Within r2SCAN+D3, CoP (space group Pnma, no. 62) is found to have a unit cell volume of 88.88 Å³ and a number of formula units Z of 4.

Sn3O4 (space group Pbam, no. 55) was studied in MACE-MPA-0 (machine-learned potential), where its conventional cell volume equals 234.5 Å³ and its number of formula units Z equals 2.

Sr3CaLi2 (space group P4/mmm, no. 123) was studied in DFT (PBEsol), where its cell volume V equals 239.6 Å³ and its number of formula units Z equals 1.

IrCuAl2 (space group Cmme, no. 67) was studied in SevenNet-0 (machine-learned potential), where its cell volume V (Z = 4) equals 218.6 Å³ and its volume per atom equals 13.66 Å³.

Ir8PdPt (space group P4/m) was studied in r2SCAN+SOC, where its volume of the conventional unit cell (Z = 1) equals 143.8 Å³ and its volume per atom equals 14.38 Å³.

Li2TaTe2 (space group P-4m2, no. 115) was studied in PET-OMat-S (machine-learned potential) (remark: doubtful: it relaxed to a cell whose proportions differ from the given one's by over 8%), where its cell volume equals 129.3 Å³ and its number of formula units Z equals 1.

Within DFT (r2SCAN), ZrTaC (space group Pmmn, no. 59) is found to have a volume of the conventional unit cell (6 atoms) of 93.66 Å³.

K2TaSbO6 (space group Fm-3m, no. 225) was studied in DFT (r2SCAN), where its conventional cell volume equals 502.0 Å³ and its number of formula units Z equals 4.

Within hybrid DFT (HSE06), V5O8(PO4)3 (space group P4/n, no. 85) is found to have a volume of the unit cell (Z = 2) of 730.8 Å³.

MgPd5AlGa (space group Fmm2, no. 42) was studied in SG4, where its conventional cell volume equals 465.3 Å³, its number of atoms in the cell equals 32 and its volume per atom equals 14.54 Å³.

Within DFT (PBEsol), ZnLuAlSe4 (space group I-4, no. 82) is found to have a volume of the unit cell (Z = 2) of 369.1 Å³.

Within DFT (r2SCAN), Ba3AlO4F (space group Pnma, no. 62) is found to have a unit cell volume (Z = 4) of 616.7 Å³.

Hf4PtSi5 (space group P4/m, no. 83) was studied in DFT (r2SCAN), where its unit cell volume (Z = 1) equals 162.9 Å³.

LuCuO3 (space group Pnma) was studied in r2SCAN+U, where its unit cell volume (20 atoms) equals 217.2 Å³ and its volume per atom equals 10.86 Å³.

calcium ferrite-type MgAl2O4 (space group Pnma) was studied in r2SCAN+rVV10, where its unit-cell volume (Z = 4) equals 237.4 Å³.

Within r2SCAN+rVV10, ordered Sc0.8Ga0.2N (space group Immm, no. 71) is found to have a unit cell volume of 219.1 Å³ and a number of atoms in the cell of 20.

Within HSE06+D3(BJ), Mo2ReS5Te (space group Cm, no. 8) is found to have a volume of the conventional unit cell (Z = 2) of 319.6 Å³.

AuCoP (space group P4/nmm, no. 129) was studied in DFT (PBEsol), where its volume of the unit cell (Z = 2) equals 81.09 Å³ and its volume per atom equals 13.51 Å³.

In2Al5N4As3 (space group Cm, no. 8) was studied in DFT (r2SCAN), where its volume of the conventional unit cell equals 449.6 Å³ and its number of formula units Z equals 2.

Within DFT-LDA, Ca3AlO (space group Pm-3m) is found to have a volume of the conventional unit cell of 105.0 Å³, a number of atoms in the cell of 5 and a volume per atom of 21.01 Å³.

Within DFT (PBEsol), chalcopyrite AgGaTe2 is found to have a cell volume V (16 atoms) of 478.0 Å³.

Within r2SCAN+rVV10, Sr2CaSnS4 (space group P2/m) is found to have a unit cell volume (Z = 1) of 204.6 Å³.

Within TM, MgYNO (space group P4/mmm, no. 123) is found to have a volume of the conventional unit cell (Z = 1) of 50.64 Å³.

LaFeB (space group P4/nmm) was studied in DFT (r2SCAN), where its unit cell volume (Z = 2) equals 111.3 Å³.